{"compound": "SrMg4ZnIn2", "space_group": "R-3m, No. 166", "method": "DFT-r2SCAN", "bulk resistivity times mean free path along the axis where the product is largest [×10⁻¹⁶ Ω m²]": 38.1}
{"compound": "Ba4Ta6O19", "space_group": "I23", "method": "the Bethe-Salpeter equation (on r2SCAN's bands)", "S1 exciton binding energy (BSE) [eV]": 0.342, "exciton singlet–triplet splitting [meV]": 1.0, "energy difference ΔE between the first non-dark singlet state and the lowest singlet state [meV]": 215}
{"compound": "Ca3AsCl3", "space_group": "Pm-3m, No. 221", "system": "Cl_{As} center", "method": "r2SCAN+rVV10 with HSE06 band edges", "remark": "further charges may be stable", "charge-state transition level (2+/1+) referenced to the VBM [eV]": 2.40, "charge-state transition level (2+/1+) under the CBM [eV]": 0.32}
{"compound": "B3PAsSb", "space_group": "Cm, No. 8", "system": "-0.8% uniaxial strain along [100]", "method": "DFT-r2SCAN", "min. optical phonon freq. at Γ (imag. as negative) [cm-1]": 155.0, "average κL at 300 K [W m⁻¹ K⁻¹]": 158.8, "isotopically pure lattice thermal conductivity κ_pure at 300 K, averaged over x, y and z [W m⁻¹ K⁻¹]": 183.2}
{"compound": "Sr2CaAl9", "space_group": "R-3m", "method": "DFT-r2SCAN", "volume per atom [Å³ per atom]": 21.5}
{"compound": "WFeB2", "space_group": "Amm2, No. 38", "method": "DFT-r2SCAN", "R at λ = 450 nm [%]": 48, "R at λ = 550 nm [%]": 54, "R at λ = 633 nm [%]": 57, "R at λ = 650 nm [%]": 57}
{"compound": "TiAl3-type TaPd3", "system": "+3% biaxial strain in the (001) plane, other dimensions held", "method": "DFT-r2SCAN", "average DOS within approximately ±0.2 eV of the Fermi level [states/eV per atom]": 0.372, "mean Fermi velocity ⟨vF⟩ [10⁵ m/s]": 5.254, "strain energy [meV per atom]": 40.19, "average in-plane normal stress (+ tensile, − compressive) [GPa]": 13.00}
{"compound": "HgGeS3", "space_group": "P-1, No. 2", "method": "DFT-HSE06", "calculated band gap Eg [eV]": 2.86}
{"compound": "Y4PdO7", "space_group": "C2/m, No. 12", "method": "DFT-PBEsol", "density [g cm⁻³]": 6.115, "⟨dNN⟩ [angstrom]": 2.127, "lattice constant a [angstrom]": 12.44, "unit-cell parameter b [angstrom]": 3.889, "c-axis lattice parameter [angstrom]": 8.922, "conventional unit-cell parameter β [°]": 133.7}
{"compound": "cation-ordered wurtzite Zn3WN4", "system": "no spin", "method": "DFT-r2SCAN", "calculated smallest direct band-gap energy Eg,dir [eV]": 3.19}
{"compound": "AcPaHfS6", "space_group": "P-31c, No. 163", "method": "r2SCAN+rVV10", "mean Bader effective charge QB of Ac [e]": 2.19, "mean Bader effective charge QB of Pa [e]": 2.38, "mean Bader effective charge QB of Hf [e]": 2.27, "mean Bader effective charge QB of S [e]": -1.14}
{"compound": "Zn3V4(PO4)6", "space_group": "P-1, No. 2", "method": "r2SCAN+U", "net magnetization [Bohr magnetons per atom]": 0.00}